DFT results

At the DFT (r2SCAN) level, a neutral O vacancy in Rb2Se2O7 [C2/c] (site 8f at 0.17 0.48 0.93, O-rich) shows a formation energy before geometry optimization of 0.93 eV and a change in total magnetization of 0.0 μB.
According to DFT (r2SCAN), a neutral Ta vacancy in TaW7 [R-3m] (Ta-rich) has a formation energy before geometry optimization of 4.61 eV and a change in total magnetization of 0.0 μB.
According to r²SCAN+rVV10, the point defect Va_Ca^{×} in orthorhombic Sr2CaP4 [Fdd2] (Ca-rich conditions) has a formation energy before geometry optimization of 4.93 eV.
At the DFT (r2SCAN) level, a neutral Mg vacancy in MgAlON [Pca21] (Mg-rich) shows a formation energy before geometry optimization of 8.06 eV.